SrPd2Si2 (space group I4/mmm) was studied in r²SCAN, where its ρa(300 K) equals 26 micro-ohm cm and its ρ (I ∥ c) at 300 K equals 19 micro-ohm cm.